* ScPd<sub>3</sub>Au<sub>4</sub> in Immm, no. 71: r2SCAN meta-GGA worst-axis ρ<sub>0λ</sub> 21.1 ×10⁻¹⁶ Ω m²
* Ba4SiBr4 in P-1: HSE06 hybrid DFT V/N 44.2 Å³ per atom
* Ir<sub>2</sub>S<sub>3</sub> in Pbcn, no. 60, selenium incorporated on the sulfur sublattice, site 8d at 0.15 0.11 0.39, in the growth that favours it most: r2SCAN with HSE06 band edges formation energy at the VBM for charge state 0 0.24 eV
* SrCaF<sub>4</sub> in R-3m, no. 166: r2SCAN meta-GGA electron effective mass m* 0.55 m0